Computed values

rock salt lutetium monosulfide; GGA-PBEsol; volume of the conventional unit cell: 149.5 Å³; number of atoms in the cell: 8; volume per atom: 18.69 Å³
Ge4C [No. 12]; GGA-PBEsol; volume of the conventional unit cell: 358.5 Å³; number of atoms in the cell: 20
L12 Cu3Au [No. 221]; r²SCAN; volume of the conventional unit cell: 52.08 Å³; number of atoms in the cell: 4
Hf2SiNi4Ge4 [No. 71]; HSE; volume of the conventional unit cell (Z = 2): 324.6 Å³
Tl4Ca3O9 [C2/m]; r²SCAN; volume of the conventional unit cell: 446.4 Å³; number of atoms in the cell: 32; volume per atom: 13.95 Å³
FeCoNi2 [No. 47]; SevenNet-0 (machine-learned potential); volume of the conventional unit cell (4 atoms): 43.95 Å³
Pd3Al [No. 194]; MS0; volume of the conventional unit cell (8 atoms): 114.0 Å³
FeCoO4 [No. 10]; PBE+D3(BJ); volume of the conventional unit cell (6 atoms): 61.83 Å³
MgHgZnTe3 [Pmm2]; PET-OMat-S (machine-learned potential); volume of the conventional unit cell (Z = 2): 402.5 Å³
wurtzite cadmium(II) selenide [No. 186]; Stillinger-Weber (force field); volume of the conventional unit cell: 110.7 Å³; number of atoms in the cell: 4; volume per atom: 27.68 Å³
Tl2WO6 [P321]; B3LYP; volume of the conventional unit cell: 368.6 Å³; number of atoms in the cell: 27
PtGeTe [P213]; r²SCAN+rVV10; volume of the conventional unit cell: 246.7 Å³; number of formula units Z: 4